First-principles data

FeCrB metallic glass (atomic ratio Fe:Cr:B = 56:18:26); r2SCAN (remark: a learned potential made the glass; this method failed its lab check); vibrational thermal conductivity κ_vib (300 K) 0.86 W/(m·K)
amorphous Fe69B26Ta5; r2SCAN (remark: a learned potential made the glass; this method failed its lab check); vibrational thermal conductivity κ_vib (300 K) 0.82 W/(m·K)
FeWB metallic glass (atomic ratio Fe:W:B = 74:11:15); r2SCAN (remark: a learned potential made the glass; this method failed its lab check); vibrational thermal conductivity κ_vib (300 K) 0.72 W/(m·K)
FeTaB metallic glass (atomic ratio Fe:Ta:B = 78:9:13); r2SCAN (remark: a learned potential made the glass; this method failed its lab check); vibrational thermal conductivity κ_vib (300 K) 0.75 W/(m·K)
amorphous Co70Hf15Si15; r2SCAN (remark: a learned potential made the glass; this method failed its lab check); vibrational thermal conductivity κ_vib (300 K) 0.63 W/(m·K)